Computed values

Sr2SiSe2S2 (P21/m) was studied in r2SCAN+rVV10, where its unit cell volume (Z = 2) equals 357.7 Å³.
Within SevenNet-0 (machine-learned potential), CaZnGa2 (Cmcm) is found to have a unit-cell volume (Z = 4) of 317.1 Å³.
Cs2NaVClF5 (I4mm) was studied in PET-OMat-S+D3(BJ) (machine-learned potential), where its volume of the conventional unit cell equals 387.4 Å³ and its number of atoms in the cell equals 20.
Within DFT (r2SCAN), HfOsP (P-62m) is found to have a unit cell volume of 135.3 Å³, a number of atoms in the cell of 9 and a volume per atom of 15.03 Å³.
Within rSCAN, Ta2NbSi6 (C222) is found to have a volume of the conventional unit cell of 261.1 Å³, a number of formula units Z of 2 and a volume per atom of 14.51 Å³.
RuW3O8 (Immm) was studied in DFT-LDA, where its unit cell volume equals 256.1 Å³ and its number of atoms in the cell equals 24.
BaPbTi2O6 (Imm2) was studied in DFT (PBE), where its unit-cell volume (20 atoms) equals 265.5 Å³.
Within PET-MAD-S 1.6 (machine-learned potential), Mg4CdO5 (C2/m) is found to have a conventional cell volume of 201.9 Å³ and a number of formula units Z of 2.
W8SiC3 (R-3m) was studied in rMS-RPBEl, where its conventional cell volume (hexagonal axes, Z = 3) equals 478.7 Å³ and its volume per atom equals 13.30 Å³.
NaLaO2 (I41/amd) was studied in MACE-MPA-0 (machine-learned potential), where its cell volume equals 265.5 Å³ and its number of formula units Z equals 4.
rock salt zinc(II) oxide was studied in DFT-LDA, where its volume of the unit cell (Z = 4) equals 75.43 Å³ and its volume per atom equals 9.429 Å³.
NbPCl (P-6m2) was studied in PBE+D3(BJ), where its unit cell volume (Z = 4) equals 221.3 Å³.
rock-salt SiC (Fm-3m) was studied in DFT (r2SCAN), where its cell volume V equals 65.28 Å³, its number of atoms in the cell equals 8 and its volume per atom equals 8.160 Å³.
NaLiNb2S4 (P-3m1) was studied in r2SCAN+D3(BJ), where its cell volume V equals 131.9 Å³, its number of formula units Z equals 1 and its volume per atom equals 16.48 Å³.
Within DFT (r2SCAN), TiNi2 (P63/mmc) is found to have a unit cell volume of 146.7 Å³ and a number of atoms in the cell of 12.
Within DFT (PBEsol), PdAuAgSn2 (P3m1) is found to have a unit cell volume of 100.5 Å³ and a number of formula units Z of 1.
Within hybrid DFT (HSE06), SrAg2GeS4 (Pmn21) is found to have a cell volume of 396.5 Å³ and a number of atoms in the cell of 16.
Zn8S7Se (P3m1) was studied in DFT (PBEsol), where its unit-cell volume (16 atoms) equals 313.9 Å³.
Within DFT (r2SCAN), CsPtNpO6 (Imma) is found to have a cell volume of 591.1 Å³ and a number of formula units Z of 4.
Ga3Al2As5 (Cm) was studied in DFT (PBEsol), where its unit cell volume equals 460.1 Å³ and its number of formula units Z equals 2.
Cs2TlCl3 (Immm) was studied in DFT (r2SCAN), where its unit-cell volume equals 473.6 Å³ and its number of atoms in the cell equals 12.
Al4PAs2Sb (I-4) was studied in DFT (r2SCAN), where its unit cell volume equals 379.8 Å³ and its number of formula units Z equals 2.
CuAu-ordered GaAlAs2 was studied in DFT (PBE), where its unit cell volume (4 atoms) equals 94.42 Å³ and its volume per atom equals 23.60 Å³.
BaCa2S3 (Immm) was studied in PET-OMat-S (machine-learned potential), where its cell volume equals 323.1 Å³ and its number of formula units Z equals 2.
FrPb2F5 (I4/mmm) was studied in r2SCAN+rVV10, where its unit cell volume equals 305.1 Å³ and its number of atoms in the cell equals 16.
GaTh2Hf3N3 (Cmcm) was studied in DFT (r2SCAN), where its unit cell volume equals 610.2 Å³ and its number of atoms in the cell equals 36.
InAlP2 (P-4m2) was studied in GFN1-xTB (tight binding), where its unit cell volume (4 atoms) equals 95.01 Å³.
carbon dioxide (CO2) (P6422) was studied in DFT (PBEsol), where its unit cell volume (Z = 3) equals 72.85 Å³ and its volume per atom equals 8.094 Å³.
Within DFT (PBEsol), SrCa2P2 (P-3m1) is found to have a volume of the unit cell (5 atoms) of 138.4 Å³.
Within r2SCAN+rVV10, Cs2Pm2ZrSe6 (C2/m) is found to have a unit cell volume of 753.9 Å³ and a number of atoms in the cell of 22.
Within PET-OMat-S (machine-learned potential), PbGe (F-43m) is found to have a cell volume of 268.2 Å³ and a number of atoms in the cell of 8.
SiSn (Pm-3m) was studied in DFT (r2SCAN), where its unit-cell volume equals 41.78 Å³ and its number of formula units Z equals 1.